Calculations on 2H-tungsten(IV) selenide [P63/mmc] with DFT-HSE06 yield an E_form of -0.63 eV atom⁻¹. As measured, it has a formation enthalpy of -185.5 kJ/mol (powder, 298.15 K, fluorine combustion calorimetry).
With r2SCAN+rVV10, we obtain for CsAt2 [I4/mmm] an E_form of -1.07 eV atom⁻¹.
Calculations on Cs1 F6 Np1 Rb2 [C2/m] with DFT-r2SCAN yield an E_form of -3.37 eV atom⁻¹.
With r2SCAN+rVV10, we obtain for Rb2SrCd2S4 [C2/m] an E_form of -1.39 eV atom⁻¹.